Computed values

Formula  Symmetry  Method  Remark  Net magnetic moment [μB per formula unit]
Sr2NbVO6  I41/amd  DFT-r2SCAN  -  0.00
orthorhombic Pt$_2$Co$_5$NiGe$_4$ (platinum cobalt nickel germanide)  Fmm2, No. 42  DFT-HSE06  doubtful: the cell isn't fully relaxed; another spin order may be lower  7.90
hexagonal CuAs (copper arsenide)  P6$_3$/mmc, No. 194  DFT-r2SCAN  -  0.00
CsNiO2  Ima2  r2SCAN+rVV10  -  0.00